CoCl2O8 [R-3] | r2SCAN+rVV10 | m(Co) 2.59 μB
Cu2Br3 [Imm2] | r2SCAN+rVV10 | m(Cu) 0.14 μB